First-principles data

| formula | symmetry | theory | remark | result |
|---|---|---|---|---|
| Cu2Ga2TeS3 | C2 | DFT (PBEsol) | - | cell volume V (16 atoms) 322.6 Å³; volume per atom 20.16 Å³ |
| trigonal O2 Sn1 | #164 | DFT-LDA | - | cell volume V (3 atoms) 38.83 Å³ |
| YTaN2O | Ima2 | SG4 | - | cell volume V 244.2 Å³; number of atoms in the cell 20; volume per atom 12.21 Å³ |
| NiCuAl | I4mm | MACE-MPA-0 (machine-learned potential) | - | cell volume V (6 atoms) 72.41 Å³ |
| tetragonal Bi3 Br1 O4 | #123 | DFT (PBEsol) | - | cell volume V (Z = 1) 142.2 Å³ |
| triclinic Nb1 Ni1 O4 | #2 | r2SCAN meta-GGA | - | cell volume V (Z = 2) 124.9 Å³; volume per atom 10.41 Å³ |
| orthorhombic B4 Nb2 Ta1 | #71 | r2SCAN meta-GGA | - | cell volume V 145.6 Å³; number of formula units Z 2 |
| MgCa2F6 | P-31m | r2SCAN meta-GGA | - | cell volume V 120.6 Å³; number of formula units Z 1 |
| monoclinic Br6 Ra2 V1 | #14 | r²SCAN+U+rVV10 | - | cell volume V (18 atoms) 593.3 Å³ |
| Sc2AsPO8 | I-4m2 | r2SCAN meta-GGA | - | cell volume V (24 atoms) 266.2 Å³; volume per atom 11.09 Å³ |
| monoclinic Co3 O8 Sn2 | #14 | PBE+U | - | cell volume V (26 atoms) 325.3 Å³ |
| trigonal Be1 Mg2 Te6 Zn3 | #156 | DFT (PBEsol) | - | cell volume V (12 atoms) 344.1 Å³; volume per atom 28.67 Å³ |
| tetragonal Au4 Ce1 Zn2 | #139 | r2SCAN meta-GGA | - | cell volume V 262.4 Å³; number of atoms in the cell 14 |
| orthorhombic Ag2 Mg1 Se1 Sn1 Te3 | #40 | r2SCAN meta-GGA | - | cell volume V 1023 Å³; number of atoms in the cell 32; volume per atom 31.97 Å³ |
| monoclinic Mn1 O6 Si2 Zn1 | #15 | r²SCAN+U | - | cell volume V 461.6 Å³; number of formula units Z 4; volume per atom 11.54 Å³ |
| orthorhombic F1 Nb2 O7 Ta1 | #65 | r2SCAN meta-GGA | - | cell volume V 265.8 Å³; number of atoms in the cell 22 |
| zinc-blende BP | #216 | r2SCAN meta-GGA | - | cell volume V 93.08 Å³; number of atoms in the cell 8; volume per atom 11.64 Å³ |
| La4W3MoO14 | C2/m | r²SCAN+U | - | cell volume V 603.7 Å³; number of formula units Z 2 |
| tetragonal Al3 Nb1 Rh2 | #123 | r²SCAN-L | - | cell volume V 86.51 Å³; number of atoms in the cell 6 |
| cubic Ga1 Ir1 Rh1 Zn1 | #216 | r²SCAN-L | - | cell volume V 220.0 Å³; number of formula units Z 4; volume per atom 13.75 Å³ |
| tetragonal Ga3 Pt1 Ru1 | #107 | r2SCAN meta-GGA | - | cell volume V (Z = 2) 143.6 Å³; volume per atom 14.36 Å³ |
| orthorhombic Ba1 Bi1 Cu1 S3 | #63 | DFT (PBEsol) | - | cell volume V (24 atoms) 555.5 Å³; volume per atom 23.14 Å³ |
| Pb2GeSi7 | R3m | r2SCAN meta-GGA | - | cell volume V (hexagonal axes) 715.6 Å³; number of atoms in the cell 30; volume per atom 23.85 Å³ |
| tetragonal Pr1 Rh2 Zn9 | #141 | r²SCAN+rVV10 | - | cell volume V 740.6 Å³; number of formula units Z 4 |
| orthorhombic Co5 Cu7 | #65 | HSE06 hybrid DFT | doubtful | cell volume V (24 atoms) 292.3 Å³; volume per atom 12.18 Å³ |
| rhombohedral As1 Ga2 In5 Sb6 | #160 | r2SCAN meta-GGA | - | cell volume V (hexagonal axes, 42 atoms) 1362 Å³; volume per atom 32.44 Å³ |
| trigonal C3 Pb1 Si3 Sn1 | #156 | rVV10 | - | cell volume V 125.2 Å³; number of formula units Z 1 |
| Ti5Sn2H8 | I4/mmm | r2SCAN meta-GGA | - | cell volume V (30 atoms) 306.3 Å³; volume per atom 10.21 Å³ |
| orthorhombic Ag2 S2 Sn1 Te2 Zn1 | #42 | r²SCAN+rVV10 | - | cell volume V 857.0 Å³; number of atoms in the cell 32 |
| tetragonal Ga1 Li1 S4 Zn2 | #121 | r2SCAN meta-GGA | - | cell volume V (16 atoms) 314.4 Å³ |
| tetragonal Mn3Ge | I4/mmm | r2SCAN meta-GGA | - | cell volume V 102.7 Å³; number of atoms in the cell 8 |
| HfZrCo2Pd2Zn2 | P-4m2 | SevenNet-l3i5 (machine-learned potential) | - | cell volume V 122.3 Å³; number of atoms in the cell 8 |